Calculated properties

film of Co<sub>2</sub>Si on AlP(001) by r2SCAN with HSE06 band edges (remark: this method failed a lab check: a barrier's change between two contacts on one III–V crystal; this method failed a lab check: a barrier's change between two nitrides or other such compounds on Si or Ge) → n-type Schottky barrier 0.77 eV, p-type Schottky barrier 1.48 eV
MnTeMoO<sub>6</sub> (space group P2<sub>1</sub>2<sub>1</sub>2), free-standing 2D crystal, 1L nanosheet by DFT-HSE06 (remark: not the ground state) → valence band maximum below the vacuum level 7.5 eV
LiYS2 (space group R3m) by DFT (LDA) → m<sub>e</sub>* 0.70 m_0
AcIO5 (space group C2/c) by DFT-r2SCAN → computed smallest direct gap including spin–orbit coupling (SOC) 2.15 eV
Zr2FePtSb2 (space group I-42d) by DFT-r2SCAN → Pugh ratio (K/G) 2.02, longitudinal sound velocity 5.11 km s⁻¹, transverse elastic wave velocity v<sub>t</sub> 2.79 km s⁻¹, Debye velocity 3.11 km s⁻¹, θ<sub>D</sub> 340 K, minimum phonon thermal conductivity 0.80 W m-1 K-1
Pd2B (space group Pnnm), neutral B vacancy, B-rich by DFT-r2SCAN → formation energy E<sub>f</sub> 0.5 eV
Sr<sub>3</sub>Li<sub>4</sub>Si<sub>2</sub>N<sub>6</sub> (space group C2/m), valence-band holes by HSE06 + SOC → thermopower at 600 K for a doping level of 1e+18 cm⁻³ 654 uV/K, thermopower at 600 K for a doping level of 1e+19 cm⁻³ 456 uV/K, thermopower at 600 K for a doping level of 1e+20 cm⁻³ 260 uV/K, thermopower at 600 K for a doping level of 1e+21 cm⁻³ 88 uV/K
amorphous Sn58Ga33Ge9 oxide by r2SCAN with HSE06's shift (remark: a learned potential made the glass) → n at 633 nm 2.006